Simulation summary

crystal	space group	theory	result
Cu$_4$LaPt	F$\bar{4}$3m	r2SCAN	wavelength (dip in reflectance) 560 nm; reflectance (dip in reflectance) 41 %
Sr2CuZn6Al	R-3m	r2SCAN	field gradient Vzz (Al) 0.31 ×10²¹ V/m²; field gradient's asymmetry (Al) 0.00; quadrupole coupling size (Al) 1.09 MHz; highest NQR line (Al) 0.328 MHz